| Crystal | Symmetry | Case | Theory | Zero phonon line (hole capture at charge 0) [eV] | Relaxation energy (hole capture at charge 0) [eV] | Mean phonon energy (hole capture at charge 0) [meV] | Lower bound on the Huang Rhys factor (hole capture at charge 0) | Classical barrier to nonradiative capture (hole capture at charge 0) [eV] | Emission peak if radiative (hole capture at charge 0) [eV] |
|---|---|---|---|---|---|---|---|---|---|
| silver zinc tin sulfide Ag2ZnSnS4 | I-4 | Sb(Sn) | r2SCAN with HSE06 band edges | 1.02 | 0.35 | 30 | 11.7 | 0.31 | 0.67 |